| Crystal | Symmetry | Case | Functional | Remark | Result |
|---|---|---|---|---|---|
| K$_{4}$SnO$_{4}$ (potassium orthostannate) | P$\bar{1}$ | - | DFT-r2SCAN | - | elastic constant C$_{44}$ 15.3 GPa; elastic constant C$_{55}$ 16.7 GPa; elastic constant C$_{66}$ 17.3 GPa; elastic constant C$_{14}$ -3.2 GPa; elastic constant C$_{15}$ 5.3 GPa; elastic constant C$_{16}$ -0.3 GPa |
| Na6O(PO4)Cl | F-43m | (111) surface | r2SCAN+rVV10 | may be polar | surface formation energy 0.7 J/m^2 |